DFT results

BSe (space group R-3m) was studied in AFQMC, where its crystal binding energy relative to isolated atoms equals 4.577 eV per atom.
SiSe2 (space group P-3m1) was studied in AFQMC, where its crystal binding energy relative to isolated atoms equals 3.726 eV per atom. In experiments on SiSe2 (phase not stated), the cohesive energy is 3.61 eV per atom (heats of formation).